Calculated properties

| formula | space group | method | result |
|---|---|---|---|
| RhPdP | F-43m | DFT-r2SCAN | energy above the convex hull 74 meV atom⁻¹; cohesive energy E_c 4.93 eV/atom; DOS(E_F) 0.54 per eV per atom; band-structure Sommerfeld coefficient γ_band 3.78 mJ/(mol K²); density 9.16 g/cm³ |
| Mg2Ag8Zn | Imm2 | DFT-r2SCAN | energy above the convex hull 72 meV atom⁻¹; cohesive energy E_c 2.57 eV/atom; DOS(E_F) 0.31 per eV per atom; band-structure Sommerfeld coefficient γ_band 8.0 mJ/(mol K²); density 8.34 g/cm³ |
| Sr6CaY2Cu6Ga3O21 | Cc | DFT-r2SCAN | energy above the convex hull 3 meV atom⁻¹; cohesive energy E_c 5.18 eV/atom; DOS(E_F) 0.09 per eV per atom; band-structure Sommerfeld coefficient γ_band 8.2 mJ/(mol K²); density 5.54 g/cm³ |
| Ti4NiRu | P4/mmm | DFT-r2SCAN | energy above the convex hull 17 meV atom⁻¹; cohesive energy E_c 5.36 eV/atom; DOS(E_F) 0.77 per eV per atom; band-structure Sommerfeld coefficient γ_band 10.92 mJ/(mol K²); density 6.57 g/cm³ |
| La2Pd3ZnAs4 | P-4m2 | DFT-r2SCAN | energy above the convex hull 84 meV atom⁻¹; cohesive energy E_c 4.24 eV/atom; DOS(E_F) 0.41 per eV per atom; band-structure Sommerfeld coefficient γ_band 9.6 mJ/(mol K²); density 8.04 g/cm³ |
| Mo12CoSi3 | Pmmm | DFT-r2SCAN | energy above the convex hull 25 meV atom⁻¹; cohesive energy E_c 5.61 eV/atom; DOS(E_F) 0.52 per eV per atom; band-structure Sommerfeld coefficient γ_band 19.7 mJ/(mol K²); density 9.23 g/cm³ |
| RhZn2Ge | P63/mmc | DFT-r2SCAN | energy above the convex hull 28 meV atom⁻¹; cohesive energy E_c 3.39 eV/atom; DOS(E_F) 0.19 per eV per atom; band-structure Sommerfeld coefficient γ_band 1.76 mJ/(mol K²); density 8.39 g/cm³ |
| Hf3Ni7As4 | C2/m | DFT-r2SCAN | energy above the convex hull 0.0 meV atom⁻¹; cohesive energy E_c 5.18 eV/atom; DOS(E_F) 0.44 per eV per atom; band-structure Sommerfeld coefficient γ_band 14.4 mJ/(mol K²); density 10.79 g/cm³; formation energy E_f calculated with spin–orbit coupling (SOC) -0.667 eV/atom |